Computed values

* ScF3 (R-3c, No. 167): PET-MAD-S 1.6+D3(BJ) (machine-learned potential) volume of the conventional unit cell (hexagonal axes, 24 atoms) 361.3 Å³
* Hf3RhCu2 (P4/mmm): r2SCAN unit cell volume (6 atoms) 101.2 Å³